Computed values

r2SCAN+rVV10 and r2SCAN predicts that orthorhombic NbBa3As3O (Pnma) has a hole Fröhlich coupling constant of 2.01 and a polaron binding energy E_p (holes) of 43 meV.
r2SCAN predicts that LiLa4AuO8 (Cmmm) has a hole Fröhlich coupling constant of 6.69 and a mean polar LO phonon energy of 57 meV.
r2SCAN predicts that orthorhombic SnMg2S4 (Pnma) has a hole Fröhlich coupling constant of 2.27, a polaron binding energy E_p (holes) of 98 meV, a hole-polaron mass m_pol of 2.8 mₑ and a mean polar LO phonon energy of 42 meV.
r2SCAN+rVV10 and r2SCAN gives orthorhombic Ba4SeS3 (Cmmm) a hole Fröhlich coupling constant of 2.95, a polaron binding energy E_p (holes) of 90 meV, a hole-polaron mass m_pol of 1.6 mₑ and a mean polar LO phonon energy of 29 meV.
r2SCAN gives tetragonal silver lanthanum molybdate (LaAgMo2O8) (I-4) a hole Fröhlich coupling constant of 8.45 and a mean polar LO phonon energy of 48 meV.
r2SCAN gives tetragonal lutetium tantalate (LuTaO4) (I41/a) a hole Fröhlich coupling constant of 4.59, a polaron binding energy E_p (holes) of 288 meV, a hole-polaron mass m_pol of 8.8 mₑ and a mean polar LO phonon energy of 59 meV.
r2SCAN predicts that trirutile WNbLiO6 has a hole Fröhlich coupling constant of 4.94, a polaron binding energy E_p (holes) of 364 meV and a mean polar LO phonon energy of 70 meV.
r2SCAN gives tetragonal CsSbClF3 (I-42m) a hole Fröhlich coupling constant of 11.0 and a mean polar LO phonon energy of 24 meV.